| formula | space group | functional | result |
|---|---|---|---|
| Mg2Pt5CuB2 | P4/mbm | DFT-r2SCAN | absorptive part of the interband relative permittivity at 3 eV 13; absorptive part of the interband relative permittivity at 5 eV 6.1 |
| Sc3MgHf2 | P4/mmm | DFT-r2SCAN | absorptive part of the interband relative permittivity at 0.5 eV 70; absorptive part of the interband relative permittivity at 0.75 eV 54; absorptive part of the interband relative permittivity at 1 eV 43; absorptive part of the interband relative permittivity at 1.25 eV 30; absorptive part of the interband relative permittivity at 1.5 eV 21; absorptive part of the interband relative permittivity at 2 eV 18 |
| Au3InSn | Pmmn | DFT-r2SCAN | absorptive part of the interband relative permittivity at 0.5 eV 118; absorptive part of the interband relative permittivity at 0.75 eV 83; absorptive part of the interband relative permittivity at 1 eV 54; absorptive part of the interband relative permittivity at 1.25 eV 37; absorptive part of the interband relative permittivity at 1.5 eV 27; absorptive part of the interband relative permittivity at 2 eV 17 |
| Ni2BiAs | Pbcm | DFT-r2SCAN | absorptive part of the interband relative permittivity at 3 eV 15; absorptive part of the interband relative permittivity at 5 eV 7.6 |
| Ti7Ga2 | P-3m1 | DFT-r2SCAN | absorptive part of the interband relative permittivity at 3 eV 16; absorptive part of the interband relative permittivity at 5 eV 7.3 |
| Sc6P2TeSe3 | C2/m | DFT-r2SCAN | absorptive part of the interband relative permittivity at 3 eV 6.0; absorptive part of the interband relative permittivity at 5 eV 9.4 |
| SrIrSb | C2/m | r2SCAN+rVV10 | absorptive part of the interband relative permittivity at 3 eV 9.0; absorptive part of the interband relative permittivity at 5 eV 6.3 |
| BaNi3Ag2 | P6/mmm | DFT-r2SCAN | absorptive part of the interband relative permittivity at 3 eV 11; absorptive part of the interband relative permittivity at 5 eV 3.8 |
| Ir2PtB2 | I4/mmm | DFT-r2SCAN | absorptive part of the interband relative permittivity at 0.5 eV 49; absorptive part of the interband relative permittivity at 0.75 eV 36; absorptive part of the interband relative permittivity at 1 eV 36; absorptive part of the interband relative permittivity at 1.25 eV 32; absorptive part of the interband relative permittivity at 1.5 eV 26; absorptive part of the interband relative permittivity at 2 eV 21 |
| Ca2RhZn | P2_1/m | DFT-r2SCAN | absorptive part of the interband relative permittivity at 0.5 eV 32; absorptive part of the interband relative permittivity at 0.75 eV 34; absorptive part of the interband relative permittivity at 1 eV 33; absorptive part of the interband relative permittivity at 1.25 eV 22; absorptive part of the interband relative permittivity at 1.5 eV 19; absorptive part of the interband relative permittivity at 2 eV 13 |
| Sc4Zn2Al5 | P2/m | DFT-r2SCAN | absorptive part of the interband relative permittivity at 3 eV 12; absorptive part of the interband relative permittivity at 5 eV 10 |
| La2IrZn | P2_1/m | DFT-r2SCAN | absorptive part of the interband relative permittivity at 3 eV 14; absorptive part of the interband relative permittivity at 5 eV 7.3 |